{"compound": "AgYSrS₃", "space_group": "C2/m, monoclinic", "method": "r²SCAN", "theoretical E_gap [eV]": 1.18}
{"compound": "crystalline Nb3Ta on amorphous Al2O3 with 4.5 O/nm² between them", "method": "r²SCAN with HSE06 band edges", "remark": "a learned potential made the glass; doubtful", "ΦBp [eV]": 4.241}
{"compound": "Al₄Sc₅La", "space_group": "P4/mmm, tetragonal", "method": "r²SCAN", "La 5d partial density of states at the Fermi level per eV per La atom": 0.89, "La 4f partial density of states at the Fermi level per eV per La atom": 0.15, "Sc 3d partial density of states at the Fermi level per eV per Sc atom": 0.61, "Al 3p partial density of states at the Fermi level per eV per Al atom": 0.10}
{"compound": "Cu₂Ge", "space_group": "I4/mmm, tetragonal", "method": "r²SCAN", "bare conduction-electron plasma energy Ep [eV]": 8.41, "minimum Drude plasma frequency over polarization directions [eV]": 6.93, "−ε1/ε2 at 633 nm": 0.66, "solar absorptance of an opaque sample [%]": 27, "luminous transmittance of a 10 nm thick film [%]": 27, "average interband contribution to Im(ε) in the 800–2500 nm range": 26}
{"compound": "CrCdKBr₆", "space_group": "P312, trigonal", "system": "under biaxial strain of +0.5% in the (0001) plane", "method": "HSE", "theoretical E_gap [eV]": 3.19}
{"compound": "Co₁₅VTe₈O₂₄F₁₆", "space_group": "P1, triclinic", "method": "r²SCANh", "r2SCANh band gap [eV]": 1.79}
{"compound": "Y₂TeS", "space_group": "P6₃/mmc, hexagonal", "method": "PET-MAD-S 1.6 (machine-learned potential)", "softest optical mode frequency at q = 0 (negative if unstable) [cm^-1]": 74.13}
{"compound": "Ag₃LuCl₆", "space_group": "R-3, rhombohedral", "method": "r²SCAN+rVV10", "me* (∥ ab) [m0]": 0.36, "effective electron mass in the c direction [m0]": 0.38}
{"compound": "Rh₃Fe₅", "space_group": "Cmmm, orthorhombic", "method": "r²SCAN", "bulk modulus B [GPa]": 210}
{"compound": "Li3CuHgZnSnSiS8", "space_group": "P1", "method": "r²SCAN", "G [GPa]": 21, "elastic modulus [GPa]": 56}
{"compound": "Au₃La₃Sb₄", "space_group": "I-43d, cubic", "method": "r²SCAN and r²SCAN+rVV10", "remark": "signs depend on the cell's orientation", "bare electronic contribution to r41 [pm/V]": -0.22}
{"compound": "AgHf", "space_group": "P4/nmm, tetragonal", "method": "r²SCAN", "Drude plasma frequency [eV]": 4.38, "√⟨v_F²⟩ [×10⁵ m/s]": 5.15, "product of resistivity and mean free path [×10⁻¹⁶ Ω m²]": 13.9, "ωp,min [eV]": 3.74, "largest principal plasma frequency [eV]": 4.67, "product of bulk resistivity and mean free path (ρ0λ) along the optimal axis [×10⁻¹⁶ Ω m²]": 12.2}